Simulation summary

1. NaPuH₂F₆ in No. 14: r2SCAN+U n(Pu 6d) per atom summed over filled states 0.9, VBM-referenced center of mass of the occupied Pu 6d partial DOS -6.02 eV, n(Pu 5f) per atom summed over filled states 5.2, VBM-referenced center of mass of the occupied Pu 5f partial DOS -0.62 eV, n(H 1s) per atom summed over filled states 0.3, VBM-referenced center of mass of the occupied H 1s partial DOS -9.64 eV
2. ordered AlAs₀.₅Sb₀.₅ in No. 122: SOGGA11-X K0 67 GPa
3. Mg3Rh3Bi in R-3m, (32-51) surface: r²SCAN surface energy per unit area 1.3 J m⁻²
4. Pd₅Ge in No. 12: MACE-MPA-0 (machine-learned potential) lowest Γ-point phonon frequency excluding acoustic modes (imaginary reported as negative) 67.05 cm^-1
5. CoFeGd₂Si₂ in No. 115: r²SCAN atomic volume 18 A^3/atom
6. Rb2Mo3As3 in P-6m2: r2SCAN+rVV10 unscreened Drude plasma frequency ħω_p 1.56 eV, lowest of the three principal unscreened plasma energies 0.62 eV, lowest plasmon frequency 0.63 eV, optical transparency window width ΔE above the plasmon 0.00 eV, opaque-surface solar absorptance α_sol 62 %, VLT (10 nm film) 25 %
7. SnPdNiLaSb in No. 129: r²SCAN reflectance at 450 nm 39 %, reflectance at 550 nm 45 %, reflectance at 633 nm 51 %, reflectance at 650 nm 52 %
8. Pb₈Ge₇RuF₄₈ in No. 2: PBE0 mass density 5.12 g/cm³, energy relative to the most stable decomposition products -2 meV per atom
9. TlTi2Cl6 in C2/m: r2SCAN+U+rVV10 electric field gradient (EFG) Vzz at thallium nuclei -9.39 ×10²¹ V/m², asymmetry parameter of the electric field gradient at Tl 0.19, electric field gradient (EFG) Vzz at titanium nuclei 5.30 ×10²¹ V/m², asymmetry parameter of the electric field gradient at Ti 0.75, magnitude of the Ti quadrupole coupling constant 31.6 MHz, highest NQR transition frequency for Ti 6.37 MHz
10. TaW17TcS35 in Cm: HSE06 calculated VBM–CBM gap 0.6 eV
11. Pt₃Sr₂O₈ in No. 166, at T = 600 K: r²SCAN lattice thermal conductivity κL in the a direction 11 W/(m K), lattice thermal conductivity along [010] 11 W/(m K), phonon thermal conductivity parallel to c 6.3 W/(m K)
12. ordered Hg₀.₆Zn₀.₄Se in No. 160: optPBE-vdW lowest Γ-point phonon frequency excluding acoustic modes (imaginary reported as negative) 14.23 cm^-1
13. Nb₂TiSrO₈ in No. 12: HSE12s lowest Γ-point phonon frequency excluding acoustic modes (imaginary reported as negative) 73.13 cm^-1
14. Al₉Rh₃La₂ in No. 63: r²SCAN ωp 2.79 eV, RMS Fermi velocity 3.52 ×10⁵ m/s, interconnect figure of merit ρλ 24.2 ×10⁻¹⁶ Ω m², minimum plasma frequency 2.10 eV, ωp,max 3.28 eV, product of resistivity and electron mean free path along the most favourable axis 18.4 ×10⁻¹⁶ Ω m²
15. MnRbIO₆ in No. 149: r²SCAN ΔE_hull 0.0 meV per atom, cohesion energy 3.72 eV atom⁻¹, mass density 4.29 g/cm³, formation energy with SOC -1.230 eV atom⁻¹
16. CoTbH₆ in No. 166: r²SCAN (remark: 4f levels left out) ΔE_hull 0.0 meV per atom, mass density 6.30 g/cm³